Crystal  Space group  Functional  Result
BaFeNO  #4  r2SCAN  volume of the unit cell (Z = 4) 266.4 Å³
cadmium zinc sulfide Cd$_3$ZnS$_4$  #31  r2SCAN  volume of the unit cell 380.8 Å³; number of atoms in the cell 16
TiZrMoIr intermetallic  #216  r2SCAN  volume of the unit cell 263.6 Å³; number of atoms in the cell 16
Bi$_2$Ga$_3$InP$_2$  #115  PET-OMAD-S (machine-learned potential)  volume of the unit cell (8 atoms) 212.5 Å³; volume per atom 26.56 Å³
DyAgCu$_3$Au intermetallic  #8  SevenNet-l3i5 (machine-learned potential)  volume of the unit cell 196.7 Å³; number of atoms in the cell 12; volume per atom 16.39 Å³
AgCu intermetallic  #166  r2SCAN  volume of the unit cell (hexagonal axes, 6 atoms) 87.48 Å³
HI$_2$K  #15  r2SCAN+rVV10  volume of the unit cell 599.6 Å³; number of atoms in the cell 16
NaAgF2  P63/mmc  r2SCAN  volume of the unit cell (8 atoms) 105.1 Å³
cesium thallium copper chloride CsTlCu$_2$Cl$_4$  #23  PET-MAD-S 1.6+D3(BJ) (machine-learned potential)  volume of the unit cell (16 atoms) 464.3 Å³; volume per atom 29.02 Å³
MnFeNi intermetallic  #156  BLYP  volume of the unit cell 33.15 Å³; number of formula units Z 1
titanium zinc nitride Ti$_2$ZnN  #194  PBEsol  volume of the unit cell 102.1 Å³; number of formula units Z 2; volume per atom 12.76 Å³
NiCu$_6$Zn intermetallic  #123  PBEsol  volume of the unit cell 91.38 Å³; number of formula units Z 1; volume per atom 11.42 Å³
strontium rhodium tin antimonide SrRh$_2$SnSb  #129  r2SCAN  volume of the unit cell (Z = 2) 222.5 Å³; volume per atom 22.25 Å³
tin zirconium germanide SnZrGe$_2$  #156  PBE  volume of the unit cell (4 atoms) 97.41 Å³; volume per atom 24.35 Å³
zirconium chromium nitride ZrCrN$_2$  #174  PBEsol  volume of the unit cell 126.6 Å³; number of atoms in the cell 12
AlAsGaIn$_2$P$_3$  #6  PBE  volume of the unit cell (16 atoms) 388.4 Å³
magnesium gallium telluride MgGa$_2$Te$_2$  #141  r2SCAN+rVV10  volume of the unit cell (Z = 4) 603.8 Å³
ruthenium cobalt nickel silicide RuCoNi$_2$Si$_8$  #166  r2SCAN  volume of the unit cell (hexagonal axes) 477.2 Å³; number of formula units Z 3
CaSn2S3  I4/mmm  PBEsol  volume of the unit cell 281.0 Å³; number of atoms in the cell 12; volume per atom 23.42 Å³
CMo$_8$P$_3$  #89  r2SCAN+rVV10  volume of the unit cell 161.3 Å³; number of atoms in the cell 12
HfV$_2$Ga$_4$ intermetallic  #139  HSE06  volume of the unit cell 211.6 Å³; number of formula units Z 2
CrCo  Pmma  PET-OMat-S (machine-learned potential)  volume of the unit cell (4 atoms) 43.38 Å³
In2Al2N3As  Pmm2  r2SCAN  volume of the unit cell 122.7 Å³; number of atoms in the cell 8; volume per atom 15.34 Å³
sodium tin phosphide Na$_4$SnP$_2$  #166  r2SCAN  volume of the unit cell (hexagonal axes) 544.7 Å³; number of formula units Z 3; volume per atom 25.94 Å³